Computed values

Co₆Mn₅Ge (space group Immm, #71) / DFT-PBEsol / ρel-ph (T = 300 K, lowest-resistivity direction): 28.61 μΩ cm
CaMn7O12 (space group Im-3), neutral O vacancy, O-rich / r2SCAN+U / unrelaxed defect formation energy: 3.96 eV / net magnetic moment change Δμ: 2 Bohr magnetons
AlPd₆Sr₂Si (space group C2/m, #12) / DFT-r2SCAN / average Bader volume of Sr: 19.4 Å³ / average Bader volume of Pd: 24.1 Å³ / average Bader volume of Al: 8.8 Å³ / average Bader volume of Si: 13.0 Å³
AgGa2Se4 (space group P-42m) / r2SCAN+rVV10 / unscreened free-carrier plasma energy ħω_p: 2.70 eV / minimum unscreened plasma energy over polarizations: 1.06 eV / ħω of the lowest plasmon: 16.25 eV / solar energy absorption of an opaque layer: 73 % / VLT (10 nm film): 82 % / width of the hyperbolic frequency range: 0.56 eV
Al₅As₃S₃ (space group Pmm2, #25) / HSEsol / static relative permittivity: 9
CaGa4O7 (space group Pmn21) / DFT-r2SCAN / vibrational free energy at 50 K: 68 meV atom⁻¹ / vibrational free energy at 100 K: 66 meV atom⁻¹ / vibrational free energy at 200 K: 55 meV atom⁻¹ / vibrational free energy at 298 K: 36 meV atom⁻¹ / vibrational free energy at 600 K: -55 meV atom⁻¹ / vibrational free energy at 1000 K: -232 meV atom⁻¹
Rh₄CaGe₆ (space group I4̄2m, #121) / DFT-r2SCAN / Re εr at 633 nm wavelength: 16 / imaginary dielectric function ε2(633 nm): 19
Cd₃CaO₄ (space group Cmmm, #65) / DFT-HSE06 / theoretical lowest direct bandgap: 1.59 eV